Computed values

An interstitial Cu atom in B-Ta2O5 (optimal growth conditions for forming the defect) was studied in r2SCAN with HSE06 band edges (remark: further charges may be stable), where its formation energy (EF = Eg/2) equals 0.36 eV. colquiriite LiCaAlF6 was studied in r2SCAN, where its lithium electric field gradient (Vzz) equals 0.00 ×10²¹ V/m², its calcium electric field gradient (Vzz) equals -1.16 ×10²¹ V/m², its asymmetry parameter η of the Ca EFG tensor equals 0.00, its unsigned quadrupole coupling constant (QCC) of Ca equals 1.14 MHz, its highest ν_NQR(Ca) equals 0.245 MHz and its aluminum electric field gradient (Vzz) equals 0.097 ×10²¹ V/m².